First-principles data

When trigonal BaYCu₂Ge₂ (#164) is calculated with DFT (r2SCAN), the unit-cell volume (6 atoms) is 133.0 Å³.
We ran hybrid DFT (HSE06) on trigonal BaMg₂Sb₂ (#164) and found that its unit-cell volume (5 atoms) is 162.0 Å³.
When hexagonal SrLaPt₈B₂ (#191) is calculated with DFT (r2SCAN), the unit-cell volume (Z = 1) is 199.7 Å³.
We ran hybrid DFT (HSE06) on stannite Cu2ZnGeS4 (I-42m) and found that its unit-cell volume (Z = 2) is 302.3 Å³ and its volume per atom is 18.89 Å³.
When tetragonal LuSbS (#139) is calculated with DFT (r2SCAN), the unit-cell volume is 276.7 Å³, the number of formula units Z is 4 and the volume per atom is 23.06 Å³.
We ran hybrid DFT (HSE06) on rhombohedral AlInS₂ (#160) and found that its unit-cell volume (hexagonal axes) is 240.9 Å³ and its number of formula units Z is 3.
When orthorhombic La₃Ni (#62) is calculated with AM05, the unit-cell volume is 450.7 Å³, the number of formula units Z is 4 and the volume per atom is 28.17 Å³.
When orthorhombic MnFe₃Zn₂Al₂ (#69) is calculated with PET-OMat-S (machine-learned potential) (remark: doubtful: it relaxed to a cell whose proportions differ from the given one's by over 8%), the unit-cell volume is 409.3 Å³ and the number of atoms in the cell is 32.
When Mg7PbS4Se2Te2 (I4mm) is calculated with PET-OMat-S (machine-learned potential), the unit-cell volume is 711.4 Å³, the number of formula units Z is 2 and the volume per atom is 22.23 Å³.
When monoclinic FrRbSe₂S₂ (#12) is calculated with DFT (r2SCAN) (remark: doubtful: it relaxed to a cell whose proportions differ from the given one's by over 8%), the unit-cell volume is 404.3 Å³, the number of atoms in the cell is 12 and the volume per atom is 33.69 Å³.
When monoclinic Na₅H₄F (#12) is calculated with SevenNet-l3i5 (machine-learned potential), the unit-cell volume is 282.9 Å³, the number of atoms in the cell is 20 and the volume per atom is 14.15 Å³.
When orthorhombic LaYCu₂ (#38) is calculated with SevenNet-0 (machine-learned potential), the unit-cell volume is 185.4 Å³ and the number of formula units Z is 2.
When orthorhombic DyCoB₂ (#62) is calculated with DFT-PBE, the unit-cell volume is 183.4 Å³, the number of atoms in the cell is 16 and the volume per atom is 11.46 Å³.
We ran DFT (r2SCAN) on cubic FrLa₃F₁₀ (#225) and found that its unit-cell volume is 1925 Å³ and its number of formula units Z is 8.
We ran DFT (r2SCAN) on Ag5Zn3 (P4/mmm) and found that its unit-cell volume (Z = 1) is 127.8 Å³ and its volume per atom is 15.98 Å³.
We ran B3LYP on hexagonal WC (P-6m2) and found that its unit-cell volume (Z = 1) is 21.20 Å³ and its volume per atom is 10.60 Å³.
When chalcopyrite lithium selenoindate is calculated with hybrid DFT (HSE06), the unit-cell volume is 421.3 Å³ and the number of atoms in the cell is 16.
We ran r²SCAN+rVV10 on monoclinic Bi₂GeSe₅ (#14) and found that its unit-cell volume (64 atoms) is 1905 Å³.
When trigonal CrGe₄ (#164) is calculated with DFT (r2SCAN), the unit-cell volume is 1680 Å³ and the number of formula units Z is 16.
When tetragonal Na₂Ti₂As₂O (#139) is calculated with DFT (r2SCAN), the unit-cell volume is 251.6 Å³ and the number of atoms in the cell is 14.
We ran HSE06+D3 on FeSi-type PtAl and found that its unit-cell volume (Z = 4) is 111.0 Å³.
When trigonal Ta₂Nb₄C₃ (#156) is calculated with r²SCAN+SOC, the unit-cell volume (9 atoms) is 126.1 Å³.
We ran DFT-PBEsol on BaHfS3 (R-3c) and found that its unit-cell volume (hexagonal axes, 30 atoms) is 717.6 Å³.
When InAl3Sb4 (R3m) is calculated with DFT-PBEsol, the unit-cell volume (hexagonal axes) is 731.2 Å³ and the number of formula units Z is 3.
When tetragonal BaFe₂Te₄ (#87) is calculated with r²SCAN+rVV10, the unit-cell volume (Z = 2) is 431.9 Å³ and the volume per atom is 30.85 Å³.
We ran DFT (r2SCAN) on monoclinic Ca₄Nb₂O₉ (#14) and found that its unit-cell volume (Z = 4) is 766.8 Å³.
We ran hybrid DFT (HSE06) on monoclinic CuHg₂InSe₄ (#8) and found that its unit-cell volume (16 atoms) is 434.2 Å³.
We ran r²SCAN+rVV10 on orthorhombic Rb₁₅Ag₈Tb₈CuCl₄₈ (#42) and found that its unit-cell volume is 9424 Å³ and its number of formula units Z is 4.
We ran MACE-MPA-0 (machine-learned potential) on cubic MgRh₂Si (#225) and found that its unit-cell volume is 216.8 Å³ and its number of formula units Z is 4.
When hexagonal Nb₂AgC (#194) is calculated with TPSS, the unit-cell volume is 122.1 Å³ and the number of formula units Z is 2.
When hexagonal Re₂OsC (#187) is calculated with DFT (r2SCAN), the unit-cell volume (Z = 1) is 48.64 Å³.
We ran r²SCAN+rVV10 on C5H6N2S (C2/c) and found that its unit-cell volume is 1118 Å³ and its number of atoms in the cell is 112.